Computed values

formula  space group  theory  result
C4Na2O8Pb  C2/c  DFT (r2SCAN)  unit cell volume 742.8 Å³; number of atoms in the cell 60; volume per atom 12.38 Å³
ordered MgS0.2Se0.8  Immm  MS2  volume of the conventional unit cell (20 atoms) 393.2 Å³
AlAu3  P6_3/mmc  SevenNet-0 (machine-learned potential)  unit cell volume (8 atoms) 138.6 Å³; volume per atom 17.33 Å³
ordered Ga0.5Sc0.5N  C2/m  r²SCAN+SOC  unit-cell volume (24 atoms) 251.6 Å³
HgZnPI  Pmm2  DFT (PBEsol)  unit cell volume 112.2 Å³; number of atoms in the cell 4; volume per atom 28.06 Å³
AlOs3Sc2  P6_3/mmc  DFT (LDA)  unit cell volume (12 atoms) 190.4 Å³
F4NiPd  P2_1/c  DFT (r2SCAN)  unit-cell volume (12 atoms) 148.6 Å³
1T-hafnium disulfide  -  DFT (LDA)  cell volume 61.96 Å³; number of atoms in the cell 3
CaGa2Zn2  I4/mmm  DFT (r2SCAN)  volume of the conventional unit cell 188.1 Å³; number of formula units Z 2
Hg4MgSSeTe3  Cm  PET-MAD-S 1.6+D3(BJ) (machine-learned potential)  unit cell volume 618.9 Å³; number of formula units Z 2
TaW3V4Ge4  I4mm  MACE-MPA-0 (machine-learned potential)  cell volume V (Z = 2) 347.6 Å³
Mg2BeHgZn2TeS5  P1  PET-OMAD-S (machine-learned potential)  volume of the conventional unit cell (Z = 1) 258.3 Å³